Computed values

At the PET-MAD-S 1.6 (machine-learned potential) level, TiPd (P4/nmm) shows a volume of the conventional unit cell (4 atoms) of 62.93 Å³ and a volume per atom of 15.73 Å³. At the HSE06 level, Ga₂Al₄Sb₅As (R3, #146) shows a volume of the conventional unit cell (hexagonal axes, 36 atoms) of 1009 Å³ and a volume per atom of 28.03 Å³. At the r2SCAN level, In₃Au₁₂Sb (Fmm2, #42) shows a volume of the conventional unit cell (Z = 4) of 1199 Å³. According to r2SCAN, Al₃InAsPSb₂ (Pmm2, #25) has a volume of the conventional unit cell of 213.3 Å³, a number of atoms in the cell of 8 and a volume per atom of 26.66 Å³. At the r2SCAN level, CuLaAl₂ (F4̄3m, #216) shows a volume of the conventional unit cell (Z = 4) of 317.0 Å³ and a volume per atom of 19.82 Å³. According to LDA, Cs4AuCl3 (Pm-3m) has a volume of the conventional unit cell (Z = 1) of 309.4 Å³. At the r2SCAN level, LuPa2O6 (Immm) shows a volume of the conventional unit cell (18 atoms) of 233.8 Å³. At the PBEsol level, CaCu5Si (P4/mmm) shows a volume of the conventional unit cell of 102.1 Å³ and a number of atoms in the cell of 7.